Computed values

| Crystal | Symmetry | Case | experiment | Theory | Result |
|---|---|---|---|---|---|
| ScYIr4 | F-43m | - | - | PBEsol | lowest zone-centre optic mode frequency (negative when imaginary) 24.12 1/cm; electron-phonon mass enhancement parameter λ 0.428; electron mean free path (EMFP) at 300 K 3.262 nm |
| beta-ZrSi | Cmcm | +3% biaxial strain in the (010) plane, other dimensions held | - | PBEsol | lowest zone-centre optic mode frequency (negative when imaginary) 139.8 1/cm |
| Si4GeSn3 | R3m | -1% biaxial strain in the (0001) plane | - | PBEsol | lowest zone-centre optic mode frequency (negative when imaginary) 31.59 1/cm |
| PdRb2F2Cl2 | No. 25 | - | - | r2SCAN | lowest zone-centre optic mode frequency (negative when imaginary) 68.23 1/cm; ε_∞ (isotropic average) 2.486; long-wavelength index of refraction (isotropic average) 1.577 |
| NiPdFe | No. 107 | - | - | EAM (force field) | lowest zone-centre optic mode frequency (negative when imaginary) 139.1 1/cm |
| TlY2CsS4 | No. 187 | - | - | HSE06 | lowest zone-centre optic mode frequency (negative when imaginary) 35.93 1/cm |
| L21 AlPd2Zr | - | (001) in-plane biaxial strain of +2% | - | PBEsol | lowest zone-centre optic mode frequency (negative when imaginary) 61.96 1/cm |
| laitakarite (Bi4Se3) | No. 166 | under uniaxial strain of -1.5% in the [1-100] direction | - | rVV10 | lowest zone-centre optic mode frequency (negative when imaginary) 25.10 1/cm |
| ordered CuIn0.5Ga0.5Te2 | No. 82 | - | - | r2SCAN | lowest zone-centre optic mode frequency (negative when imaginary) 54.73 1/cm; isotropic average of the lattice thermal conductivity tensor at 300 K 8.176 W/mK; in-plane (⊥ c) lattice thermal conductivity at 300 K 8.209 W/mK; c-axis lattice thermal conductivity at 300 K 8.111 W/mK; κ_l,avg (300 K, no isotope scattering) 8.301 W/mK |
| NaC (sodium carbide) | No. 71 | - | - | PBEsol | lowest zone-centre optic mode frequency (negative when imaginary) 158.6 1/cm |
| Co3Pt | Pm-3m | - | - | PBEsol | lowest zone-centre optic mode frequency (negative when imaginary) 116.7 1/cm |
| Sn4AuCo | No. 123 | - | - | HSE06 | lowest zone-centre optic mode frequency (negative when imaginary) 62.57 1/cm |
| TaRb3O8 | No. 121 | - | - | PET-OMAD-S (machine-learned potential) | lowest zone-centre optic mode frequency (negative when imaginary) 32.89 1/cm |
| NiMoTi2 | No. 123 | - | - | HSE06 | lowest zone-centre optic mode frequency (negative when imaginary) 88.53 1/cm |
| GaB4As3PSb | No. 1 | under uniaxial strain of -1.6% in the [100] direction | - | PBEsol | lowest zone-centre optic mode frequency (negative when imaginary) 143.4 1/cm; ε_∞ (isotropic average) 11.45; long-wavelength index of refraction (isotropic average) 3.384 |
| Si2GeSn | Pmm2 | +4.5% biaxial strain in the (001) plane | - | GFN1-xTB (tight binding) | lowest zone-centre optic mode frequency (negative when imaginary) 67.41 1/cm |
| ordered Ga0.5Al0.5As | No. 156 | (0001) in-plane biaxial strain of +0.5% | unstrained Ga0.5Al0.5As (alloy, F-43m): thermal conductivity 11 W/(m K) (alloy) | r2SCAN | lowest zone-centre optic mode frequency (negative when imaginary) 65.01 1/cm; isotropic average of the lattice thermal conductivity tensor at 300 K 43.26 W/mK; in-plane (⊥ c) lattice thermal conductivity at 300 K 46.82 W/mK; κ_l,avg (300 K, no isotope scattering) 44.13 W/mK |
| tetragonal scheelite BVO | - | - | - | PBEsol | lowest zone-centre optic mode frequency (negative when imaginary) 69.78 1/cm |
| ZrMg6O8 | No. 225 | - | - | rigid-ion Morse (force field) | lowest zone-centre optic mode frequency (negative when imaginary) 118.0 1/cm |
| rutile vanadium dioxide | No. 136 | under uniaxial strain of +1% in the [110] direction | - | PET-OMat-S (machine-learned potential) | lowest zone-centre optic mode frequency (negative when imaginary) 172.0 1/cm |
| zinc-blende HgSe | F-43m | +2% biaxial strain in the (110) plane | - | PET-OMat-S (machine-learned potential) | lowest zone-centre optic mode frequency (negative when imaginary) 102.5 1/cm |
| Zn3Cd3S2Se4 | No. 156 | under uniaxial strain of +0.8% in the [1-100] direction | - | Stillinger-Weber (force field) | lowest zone-centre optic mode frequency (negative when imaginary) 36.31 1/cm |
| B1 indium monoselenide | - | [001] axis strained by +3%, remaining dimensions unchanged | - | r2SCAN | lowest zone-centre optic mode frequency (negative when imaginary) 45.62 1/cm |
| SiC | P3m1 | - | - | LDA | lowest zone-centre optic mode frequency (negative when imaginary) 165.1 1/cm |
| Mn3V2 | No. 139 | lattice fixed to that of V2Ru3 | - | PET-OMat-S (machine-learned potential) | lowest zone-centre optic mode frequency (negative when imaginary) 127.1 1/cm |
| Ti2Pt2SnSi | R3m | - | - | PET-OMat-S (machine-learned potential) | lowest zone-centre optic mode frequency (negative when imaginary) 80.37 1/cm |
| VCo3Al2 | P4/mmm | on the lattice of ZrCo3Al2 | - | PBEsol | lowest zone-centre optic mode frequency (negative when imaginary) 125.7 1/cm |
| Bi2TlAl | No. 122 | - | - | r2SCAN | lowest zone-centre optic mode frequency (negative when imaginary) 16.56 1/cm |
| IrPtGeSi | Pmn21 | - | - | PBEsol | lowest zone-centre optic mode frequency (negative when imaginary) 66.30 1/cm; electron-phonon mass enhancement parameter λ 0.259; electron mean free path (EMFP) at 300 K 11.35 nm |
| L12 CuAu3 | - | shear strain of +2.4% between the [110] and [001] directions | - | HSE06 | lowest zone-centre optic mode frequency (negative when imaginary) 81.69 1/cm |
| Be4SO3 | No. 38 | (001) in-plane biaxial strain of +2% | - | r2SCAN+D3(BJ) | lowest zone-centre optic mode frequency (negative when imaginary) 143.3 1/cm; ε_∞ (isotropic average) 3.628; long-wavelength index of refraction (isotropic average) 1.905 |
| PbGaZn2Li | No. 119 | lattice fixed to that of LiZn2GaAl | - | PET-MAD-S 1.6 (machine-learned potential) | lowest zone-centre optic mode frequency (negative when imaginary) 49.54 1/cm |